r2SCAN gives BeS2 [Cccm, no. 66] a unit cell volume (Z = 4) of 251.1 Å³.
PBE+U predicts that LiVNbO4 [P4322, no. 95] has a unit cell volume (Z = 4) of 330.7 Å³.
r2SCAN predicts that C15 SrIr2 has a unit cell volume (Z = 8) of 456.0 Å³.
MACE-MPA-0 (machine-learned potential) predicts that Ga3AlN3Sb [P3m1, no. 156] (remark: doubtful: it relaxed to a cell whose proportions differ from the given one's by over 8%) has a unit cell volume of 117.4 Å³ and a number of formula units Z of 1.
PBEsol predicts that Ag2In4Ni2Bi3Sb [C2, no. 5] has a unit cell volume (24 atoms) of 520.2 Å³ and a volume per atom of 21.68 Å³.
PBEsol gives Ga3Al2N2Sb3 [R3m] a unit cell volume (hexagonal axes, Z = 3) of 632.8 Å³ and a volume per atom of 21.09 Å³.
r2SCAN predicts that Fe2Ni6Rh [C2/m] has a unit cell volume (Z = 2) of 202.9 Å³ and a volume per atom of 11.27 Å³.
AM05 gives Cs2SrMgBi2 [P-4m2, no. 115] a unit cell volume of 262.5 Å³ and a number of atoms in the cell of 6.
r2SCAN predicts that ScBiO3 [Pm-3m, no. 221] has a unit cell volume of 65.83 Å³ and a number of formula units Z of 1.
MACE-MPA-0+D3(BJ) (machine-learned potential) predicts that RbIrS2 [P-3m1, no. 164] has a unit cell volume (Z = 1) of 84.66 Å³.
r2SCAN predicts that Tl3SeO4F [I4/mcm, no. 140] has a unit cell volume (36 atoms) of 674.0 Å³.
r2SCAN predicts that Ga2GeO5 [Cmcm, no. 63] has a unit cell volume of 342.1 Å³ and a number of formula units Z of 4.
PBE gives CO2 [Fd-3m, no. 227] a unit cell volume (24 atoms) of 255.7 Å³.
HSE06 predicts that ordered Ga0.75Al0.25N [R3m, no. 160] has a unit cell volume (hexagonal axes) of 267.1 Å³ and a number of atoms in the cell of 24.
PBEsol+D3(BJ) predicts that SrMg2SbBi [P3m1] has a unit cell volume of 145.4 Å³ and a number of atoms in the cell of 5.
PET-OMat-S (machine-learned potential) predicts that Ta2Co [I4/mcm, no. 140] has a unit cell volume (Z = 4) of 186.5 Å³.
PBEsol predicts that defect chalcopyrite ZnAl2Te4 has a unit cell volume of 419.5 Å³ and a number of atoms in the cell of 14.
MACE-MPA-0 (machine-learned potential) predicts that delta-TiN has a unit cell volume (8 atoms) of 76.22 Å³.
PBE+D3 gives tetragonal BaO2 a unit cell volume of 99.30 Å³ and a number of atoms in the cell of 6.
SevenNet-0 (machine-learned potential) predicts that Ag2TaSbO6 [R-3, no. 148] has a unit cell volume (hexagonal axes) of 373.1 Å³ and a number of formula units Z of 3.
r2SCAN predicts that FrRb2Ag3Bi2 [R-3m, no. 166] has a unit cell volume (hexagonal axes) of 877.9 Å³ and a number of formula units Z of 3.
PBEsol gives CmCl3 [P63/m, no. 176] a unit cell volume (8 atoms) of 191.0 Å³.
rMS-RPBEl predicts that RbIn2TlSe4 [P-6m2, no. 187] has a unit cell volume (Z = 1) of 232.2 Å³.
PBEsol predicts that Ge4C [C2/m, no. 12] has a unit cell volume of 358.6 Å³ and a number of formula units Z of 4.